First-principles data

ordered Mg1.5Zn4.5Ga (Immm, orthorhombic) by DFT-r2SCAN -> imaginary part of the interband dielectric function at 0.5 eV 147, imaginary part of the interband dielectric function at 0.75 eV 106, imaginary part of the interband dielectric function at 1 eV 73, imaginary part of the interband dielectric function at 1.25 eV 47, imaginary part of the interband dielectric function at 1.5 eV 37, imaginary part of the interband dielectric function at 2 eV 28